We ran r²SCAN on LaNi2In (space group P63/mmc) and found that its unit cell volume (8 atoms) is 160.5 Å³. When L10 VPt is calculated with MEAM (force field), the unit cell volume is 28.05 Å³, the number of atoms in the cell is 2 and the volume per atom is 14.02 Å³. When Gd2AgPtAl8Ge4 (space group C2/m) is calculated with PBEsol, the unit cell volume is 624.1 Å³ and the number of atoms in the cell is 32. We ran PBEsol on Cu2AsBr (space group P3m1) and found that its unit cell volume (Z = 1) is 79.32 Å³ and its volume per atom is 19.83 Å³.